[r2SCAN meta-GGA] hexagonal Fe1 Ga2 Sc6 (space group P-62m, hexagonal), (10-10) surface plane, Sc-terminated, with Ga beneath: electron work function = 3.49 eV